Calculated properties

r2SCAN+U+rVV10 gives triclinic CuMg3Cr8F48 (P-1, triclinic) an average volume per atom of 11.7 Å³ per atom.